At the PET-MAD-S 1.6 (machine-learned potential) level, Hg4Po3Te in Pm-3m, #221 shows a unit cell volume of 239.0 Å³, a number of atoms in the cell of 8 and a volume per atom of 29.88 Å³.
At the PBEsol level, CaHf2Pt3 in P4/mmm shows a unit cell volume of 115.4 Å³, a number of formula units Z of 1 and a volume per atom of 19.23 Å³.
At the rVV10 level, Ge4NF4Cl in Cm, #8 shows a unit cell volume (Z = 2) of 403.9 Å³.
According to r²SCAN, Ti3HfCN3 in P4/mmm, #123 has a unit cell volume of 82.23 Å³ and a number of atoms in the cell of 8.
According to r²SCAN, Cr2MoFe in Fm-3m (remark: not the ground state; doubtful) has a unit cell volume (Z = 4) of 205.8 Å³.
At the r2SCAN+SOC level, InGa2AlP2As2 in Cm, #8 shows a unit cell volume of 365.2 Å³ and a number of formula units Z of 2.
According to PBEsol, NaBaSnBiO6 in F-43m has a unit cell volume of 570.7 Å³ and a number of formula units Z of 4.
At the r²SCAN level, Gd2MoO5 in P2_1/c, #14 shows a unit cell volume of 460.8 Å³ and a number of atoms in the cell of 32.
According to r²SCAN, BaSr(O2)2 in C2/m, #12 has a unit cell volume of 376.1 Å³ and a number of formula units Z of 4.
According to r2SCAN+rVV10, Tl2HfBr5I in I4mm, #107 has a unit cell volume (Z = 2) of 596.9 Å³.
According to HSE06, V2PtSi2 in Immm, #71 has a unit cell volume (10 atoms) of 136.2 Å³.
According to PBE, HfSnS4 in Imma, #74 has a unit cell volume of 580.2 Å³ and a number of atoms in the cell of 24.
According to r²SCAN, Ti4Rh2Zn3 in C2/m, #12 has a unit cell volume of 270.5 Å³ and a number of formula units Z of 2.
At the HSE06 level, Fe2GeO5 in Pnnm, #58 shows a unit cell volume of 398.4 Å³ and a number of atoms in the cell of 32.
According to Stillinger-Weber (force field), Cd4SeTe3 in Pm has a unit cell volume (8 atoms) of 258.6 Å³.
According to PW91, Sn3Ge in P-4m2, #115 has a unit cell volume of 133.7 Å³ and a number of formula units Z of 1.